| Formula | Space group | System | Method | Remark | Result | experiment |
|---|---|---|---|---|---|---|
| As4GeS8 | F-43m | - | vdW-DF3-opt2 | without LO-TO splitting | top zone-centre optical mode 352 cm^-1 | - |
| NiMn2Te4 | Fd-3m, no. 227 | - | DFT (r2SCAN) | - | volume per atom 25 Å^3/atom | - |
| Tl2YbP4O12 | I-4, no. 82 | - | DFT (r2SCAN) | - | hull distance 31 meV per atom; cohesive energy per atom 5.15 eV per atom; mass density 5.27 g/cm^3; spin-orbit-corrected formation energy per atom -2.297 eV per atom | - |
| AlCr3VS8 | R3m, no. 160 | - | hybrid DFT (HSE06) | - | computed bandgap 1.5 eV | - |
| Rb2Sr(SeO4)2 | R-3m | electrons | HSE06 with spin–orbit coupling | - | Seebeck coefficient at room temperature and a carrier concentration of 1e+18 cm⁻³ -401 μV/K; Seebeck coefficient at room temperature and a carrier concentration of 1e+19 cm⁻³ -211 μV/K; Seebeck coefficient at room temperature and a carrier concentration of 1e+20 cm⁻³ -67 μV/K | - |
| Zr5ZnSb2 | I4/mcm | - | DFT (r2SCAN) | - | reflectivity (450 nm) 40 %; reflectivity (550 nm) 43 %; reflectivity (633 nm) 53 %; reflectivity (650 nm) 55 % | - |
| Rb2CdP2Se6 | P2_1/c, no. 14 | - | r²SCAN+rVV10 | - | modulus of rigidity 9.8 GPa; tensile modulus 25.4 GPa; ν 0.29; mass density 4.26 g/cm^3; bulk modulus 19.3 GPa; universal anisotropy index (5G_V/G_R + K_V/K_R − 6) 1.9 | density = 4.18 g/cm³ (monoclinic, from X-ray cell) |
| Heusler Co2MnSn | - | - | MS2 | - | Co spin moment 1.00 μB; Mn spin moment 3.16 μB | ordered moment = 0.75 μB (L2_1, for Co), ordered moment = 3.6 μB (L2_1, for Mn) |